{"formula": "trigonal H2Ca2O3", "sg": "P-3m1, trigonal", "case": "-1.6% strain applied along the [11-20] axis", "xc": "HSE06", "remark": "doubtful", "harmonic average of the effective mass of holes over crystal directions [m_e]": 1.522}
{"formula": "Li2Al2SeS3", "sg": "P1", "case": "P1 order with 58% unlike pairs", "xc": "PBEsol", "remark": "doubtful: it relaxed to a cell whose proportions differ from the given one's by over 8%", "harmonic average of the effective mass of holes over crystal directions [m_e]": 0.895, "energy relative to the C2 ordering [meV atom⁻¹]": 76.49}
{"formula": "cubic BaRaCaSO6", "sg": "F-43m, cubic", "xc": "r2SCAN+D3(BJ)", "remark": "doubtful", "harmonic average of the effective mass of holes over crystal directions [m_e]": 2.316}
{"formula": "cubic BaSrAlTaO6", "sg": "F-43m, cubic", "xc": "LMBJ", "remark": "doubtful", "harmonic average of the effective mass of holes over crystal directions [m_e]": 1.348}
{"formula": "orthorhombic TiSi2C3", "sg": "Pmm2, orthorhombic", "xc": "MS-B86bl", "remark": "doubtful", "harmonic average of the effective mass of holes over crystal directions [m_e]": 1.037}
{"formula": "BeZn3Hg2S5Se", "sg": "Cm", "xc": "r2SCAN", "remark": "doubtful", "harmonic average of the effective mass of holes over crystal directions [m_e]": 0.406}
{"formula": "Ba2Ag5AsSe5S", "sg": "Cm", "xc": "PBEsol", "harmonic average of the effective mass of holes over crystal directions [m_e]": 0.866}
{"formula": "Ne", "sg": "P63/mmc", "xc": "r2SCAN+D3(BJ)", "remark": "doubtful: two programs disagree under rVV10", "harmonic average of the effective mass of holes over crystal directions [m_e]": 5.919}
{"formula": "monoclinic Ge2F2IBr", "sg": "Cc, monoclinic", "xc": "r2SCAN+rVV10", "remark": "doubtful", "harmonic average of the effective mass of holes over crystal directions [m_e]": 1.411}
{"formula": "orthorhombic Sr4SeTe3", "sg": "Cmmm, orthorhombic", "case": "+2.4% [100] uniaxial strain, lateral dimensions fixed", "xc": "PBEsol+D3", "harmonic average of the effective mass of holes over crystal directions [m_e]": 0.378}
{"formula": "cubic C12O12Ru4S4", "sg": "I-43m, cubic", "case": "at p = 4.5 GPa", "xc": "r2SCAN+rVV10", "remark": "doubtful", "harmonic average of the effective mass of holes over crystal directions [m_e]": 4.026}
{"formula": "Al2In2P3Sb", "sg": "Pmm2", "xc": "MGGAC", "remark": "doubtful", "harmonic average of the effective mass of holes over crystal directions [m_e]": 0.404}
{"formula": "CsRb2MgCl5", "sg": "Immm", "xc": "LDA", "remark": "doubtful", "harmonic average of the effective mass of holes over crystal directions [m_e]": 2.512}
{"formula": "tetragonal HfZr2PbO8", "sg": "I-42m, tetragonal", "xc": "PBEsol", "remark": "doubtful: two programs disagree under PBEsol", "harmonic average of the effective mass of holes over crystal directions [m_e]": 1.843}
{"formula": "trigonal LaYSn2Sb2O12", "sg": "P31m, trigonal", "case": "(0001) in-plane biaxial strain of +1.5%", "xc": "PBEsol", "harmonic average of the effective mass of holes over crystal directions [m_e]": 3.305, "strain-induced change in total energy [meV atom⁻¹]": 4.961, "mean in-plane stress σ∥ (positive = tensile) [GPa]": 3.960}
{"formula": "tetragonal Al4PAs2Sb", "sg": "P-4m2, tetragonal", "xc": "r2SCAN+D3(BJ)", "remark": "doubtful", "harmonic average of the effective mass of holes over crystal directions [m_e]": 0.289}
{"formula": "tetragonal K2SnBr6", "sg": "I4/m, tetragonal", "case": "same cell size and shape as K2GeBr6", "xc": "LAK", "remark": "doubtful", "harmonic average of the effective mass of holes over crystal directions [m_e]": 1.439}
{"formula": "monoclinic Cs2Na3LiP2", "sg": "Pm, monoclinic", "xc": "LDA", "harmonic average of the effective mass of holes over crystal directions [m_e]": 1.079}
{"formula": "monoclinic Cd2MnNbO6", "sg": "C2, monoclinic", "xc": "r2SCAN", "remark": "not the ground state; doubtful", "harmonic average of the effective mass of holes over crystal directions [m_e]": 1.338}
{"formula": "cubic CsBr", "sg": "Pm-3m, cubic", "case": "same cell size and shape as TlBr", "xc": "LDA", "harmonic average of the effective mass of holes over crystal directions [m_e]": 0.644}
{"formula": "Cd2SnSe3S", "sg": "Cm", "xc": "PBEsol", "harmonic average of the effective mass of holes over crystal directions [m_e]": 0.310, "Cd2SnSe4–Cd2SnS4 mixing energy (I-42m endmembers as reference) [meV atom⁻¹]": 1.422}
{"formula": "monoclinic Sr2CaSnTe2Se2", "sg": "P2/m, monoclinic", "xc": "r2SCAN", "harmonic average of the effective mass of holes over crystal directions [m_e]": 0.698, "highest Γ-point phonon frequency of the simulation cell [cm^-1]": 210.2, "Sr2CaSnTe4–Sr2CaSnSe4 mixing energy (P2/m endmembers as reference) [meV atom⁻¹]": 48.32}
{"formula": "monoclinic KNa2Sc3Se6", "sg": "Cm, monoclinic", "xc": "vdW-DF3-opt2", "harmonic average of the effective mass of holes over crystal directions [m_e]": 0.431}
{"formula": "orthorhombic Ag2POF5", "sg": "Imm2, orthorhombic", "xc": "SG4", "remark": "doubtful", "harmonic average of the effective mass of holes over crystal directions [m_e]": 8.690}
{"formula": "monoclinic Bi2Te3", "sg": "C2, monoclinic", "xc": "r2SCAN+D3(BJ)", "harmonic average of the effective mass of holes over crystal directions [m_e]": 0.322, "measured": "Bi2Te3 (R-3m): hole mass 0.21 m_e (300 K)"}
{"formula": "tetragonal In3Ga2Al2As7", "sg": "I-4m2, tetragonal", "xc": "PBEsol", "remark": "doubtful: the gap is so narrow that the bands may be inverted", "harmonic average of the effective mass of holes over crystal directions [m_e]": 0.064}
{"formula": "CaPb2Br6", "sg": "C2/m", "case": "sheet, 1 layer", "xc": "rVV10", "harmonic average of the effective mass of holes over crystal directions [m_e]": 1.645}
{"formula": "Cd5S2SeTe2", "sg": "Cm", "xc": "r2SCAN", "remark": "doubtful", "harmonic average of the effective mass of holes over crystal directions [m_e]": 0.259}
{"formula": "orthorhombic CaSc2O4", "sg": "Pnma, orthorhombic", "case": "+4.5% [010] uniaxial strain, lateral dimensions fixed", "xc": "PBEsol", "harmonic average of the effective mass of holes over crystal directions [m_e]": 1.705, "longitudinal stress in uniaxial tension (+) or compression (−) [GPa]": 13.57}
{"formula": "hexagonal NaBaP", "sg": "P-62m, hexagonal", "xc": "PBEsol", "harmonic average of the effective mass of holes over crystal directions [m_e]": 0.312, "Hill-averaged shear modulus GH [GPa]": 24.00, "polycrystalline Young's modulus (Hill) [GPa]": 59.04, "C11 [GPa]": 61.70, "C12 [GPa]": 20.50}
{"formula": "cubic LiCdCl3", "sg": "Pm-3m, cubic", "xc": "WC", "harmonic average of the effective mass of holes over crystal directions [m_e]": 0.539}
{"formula": "Sb2PS2", "sg": "C2/m", "xc": "rVV10", "remark": "doubtful: the gap is so narrow that the bands may be inverted", "harmonic average of the effective mass of holes over crystal directions [m_e]": 0.301}